First-principles data

With r2SCAN, we obtain for Ca2TeO5 (space group C2/c) a conventional cell volume of 424.3 Å³ and a number of atoms in the cell of 32.
With r2SCAN, we obtain for CaScNi2P2 (space group P-3m1) a unit cell volume of 97.08 Å³ and a number of formula units Z of 1.